DFT results

Crystal & Symmetry & Method & Remark & Result \\
\hline
Magnéli phase V$_4$O$_7$ & - & r²SCAN+U & not an altermagnet & spin polarisation of a current along its best direction 0.00 %; largest altermagnetic splitting 0.00 eV; mean altermagnetic splitting 0.000 eV \\
SrPtWO6 & P312 & DFT (PBEsol) & - & static permittivity 14.0 \\
Na$_2$RbSbO$_4$ & I$\bar{4}$2m, tetragonal & HSE06 hybrid DFT & - & lattice constant a 5.944 Å; lattice constant c 7.835 Å; density 3.806 g/cm³; mean distance to the nearest neighbour 2.120 Å; shortest distance between two atoms 1.878 Å \\
GaCdLa & P6$_3$/mmc, hexagonal & DFT (PBEsol) & - & calculated band gap 0.00 eV \\